DFT results

According to Eliashberg theory (on r2SCAN's linear response, with PBEsol's spin-orbit correction), HfTi2N (C2/m) (spin-orbit: if heavy) has a superconducting transition temperature from isotropic Eliashberg theory of 0.0 K, an anisotropic Migdal–Eliashberg critical temperature Tc (r²SCAN, SOC-corrected where applicable) of 0.0 K, an EPC constant λ of 0.32, a logarithmic moment ω_log of the Eliashberg spectral function at the r2SCAN level, after any spin-orbit correction of 21.7 meV, a Sommerfeld constant from r2SCAN with any spin-orbit coupling correction included of 6.18 mJ/(mol K²) and a product λ⟨ω²⟩ of EPC constant and mean square phonon frequency in r2SCAN, with any SOC correction of 284 meV².